Calculated properties

MoW3Se8 (space group P-6m2), W vacancy, 1a (0, 0, 0) | HSE | acceptor ionization energy (−1/0): 0.59 eV | Ec − ε(−1/0): 0.84 eV | ε(−2/−1) − Ev: 1.05 eV | Ec − ε(−2/−1): 0.38 eV
ScAgP2S6 (space group P-31c), Ag vacancy | r²SCAN+rVV10 with HSE06 band edges (remark: further charges may be stable) | acceptor ionization energy (−1/0): 0.85 eV | Ec − ε(−1/0): 2.11 eV